First-principles data

magnesium oxide (Fm3̄m, no. 225)
functional: MACE-MPA-0 (machine-learned potential)
cell volume V: 77.12 Å³
number of formula units Z: 4